Task: estimate the DFT (r2SCAN) result for HfZr3O8 (space group P-1).
Answer: elastic constant C44 88.8 GPa, elastic constant C55 132 GPa, elastic constant C66 91.5 GPa, elastic constant C14 -0.3 GPa, elastic constant C15 -2.0 GPa and elastic constant C16 -47.7 GPa